Computed values

Sc2MgS4 (R-3m) was studied in PET-OMat-S+D3(BJ) (machine-learned potential), where its lowest q = 0 optical phonon frequency ν_opt (minus sign if imaginary) equals 23.60 cm^-1.
Pt2HfS3Se3 (P3m1) was studied in r2SCAN+D3(BJ), where its lowest q = 0 optical phonon frequency ν_opt (minus sign if imaginary) equals 23.13 cm^-1.